tetragonal Cu₅S₄ (I4̄2m, tetragonal) by r²SCAN+rVV10 → energy width ΔE of the transparent range above the lowest plasmon resonance 0.26 eV, width of the hyperbolic energy window 0.00 eV, metric chroma (C*) 58, CIE 1976 lightness (L*) 49, redness (a*) 58, b* -1
AlZr4S8 (F-43m) by r²SCAN+rVV10 → energy width ΔE of the transparent range above the lowest plasmon resonance 0.00 eV, width of the hyperbolic energy window 0.00 eV, metric chroma (C*) 19, CIE 1976 lightness (L*) 52, redness (a*) 0.00, b* -19